EAM (force field) run on monoclinic Al2 Cu2 Ni1 (Cm) finished: cell volume V (Z = 2) = 139.1 Å³
r2SCAN run on rhombohedral Co2 Ir1 Ni1 Sc4 (R-3m) finished: cell volume V (hexagonal axes, 24 atoms) = 383.8 Å³
PET-OMat-S (machine-learned potential) run on orthorhombic Co3 Mn1 Ni2 (Amm2) finished: cell volume V = 129.5 Å³, number of formula units Z = 2
r2SCAN run on cubic Ge5 Si3 (P-43m) finished: cell volume V = 173.4 Å³, number of formula units Z = 1
PBEsol run on tetragonal Cr1 Ga1 (I4_1/amd) (remark: not the ground state) finished: cell volume V = 225.8 Å³, number of formula units Z = 8
r²SCAN+rVV10 run on CsSn7Se8S6 (P-3) finished: cell volume V (Z = 1) = 774.2 Å³
r²SCAN+U run on TlNbF6 (Fm-3m) finished: cell volume V = 836.8 Å³, number of atoms in the cell = 32
r2SCAN run on rhombohedral Ba2 Bi1 O6 Sr1 (R-3) finished: cell volume V (hexagonal axes) = 518.1 Å³, number of formula units Z = 3
HSE06+D3 run on monoclinic Ba1 F1 Sb1 Se2 (P2_1/c) finished: cell volume V (Z = 4) = 561.3 Å³
r2SCAN run on NbMoW10 (P-1) finished: cell volume V (12 atoms) = 192.3 Å³
PET-OMat-S (machine-learned potential) run on trigonal Sn2 Sr1 Te3 (P-3m1) finished: cell volume V = 209.3 Å³, number of formula units Z = 1
LDA run on tetragonal Cu2 Ge1 Si1 Sr2 (P4mm) finished: cell volume V = 124.7 Å³, number of formula units Z = 1